Computed values

GdCu2O4 (C2/c, #15), vacancy-mediated oxygen self-diffusion, ion charge: -2, path: the easiest that leads in all three directions by r2SCAN on a learned potential's paths → 3D migration barrier 0.87 eV
Ba3V2O7 (I4/mmm, #139), vacancy-mediated oxygen self-diffusion, ion charge: -2, path: the easiest that leads in all three directions by r2SCAN+U on a learned potential's paths → 3D migration barrier 2.45 eV